DFT results

Compound	Space group	Theory	First-step O2 uptake by mass [%]
Au3HfTe4	P-43m	r2SCAN+rVV10	1.3